DFT results

Calculations on zinc blende SiGe with LDA yield a volume of the unit cell of 165.8 Å³ and a number of atoms in the cell of 8.
Calculations on NiSi2 [I4/mmm] with PBEsol yield a unit-cell volume of 74.76 Å³ and a number of formula units Z of 2.
Calculations on KTiNbO5 [Pnma] with r2SCAN+rVV10 yield a cell volume V of 442.2 Å³ and a number of formula units Z of 4.
With PBEsol, we obtain for MgZn₅S₂Se₄ [Cm, monoclinic] a unit-cell volume of 524.8 Å³ and a number of formula units Z of 2.